Simulation summary

Ba2Nb5O9(001) on BeTe(110) by r²SCAN+rVV10 (remark: this method failed a lab check: work of separation) -> work of separation (WoS) 0.543 J/m2